First-principles data

[r²SCAN] trigonal PaCd2Cs3O6 (P-3m1): mean Bader basin volume (Cs) = 38.0 Å³, mean Bader basin volume (Cd) = 22.8 Å³, mean Bader basin volume (Pa) = 15.8 Å³, mean Bader basin volume (O) = 17.6 Å³